Measurements on CuInSe2 (I-42d) find a thermal conductivity of 3.7 W/(m K) (chalcopyrite, 300 K). With Boltzmann equation in the hybrid HSE06, we obtain for chalcopyrite CuInSe₂ (temperature: 300) an average κ_L at 300 K (HSE06, BTE) of 6.75 W m⁻¹ K⁻¹, a lattice contribution to the thermal conductivity at 300 K, minimized over direction (Boltzmann equation, HSE06 hybrid functional) of 6.52 W m⁻¹ K⁻¹, a κ_L,max/κ_L,min at 300 K (HSE06, BTE) of 1.11, a mode-averaged phonon linewidth normalized by frequency at 300 K with the HSE06 hybrid functional of 3.1 % and a relative weight of the Wigner coherence term in κ_lat at 300 K (BTE with the HSE06 hybrid functional) of 1.87 %.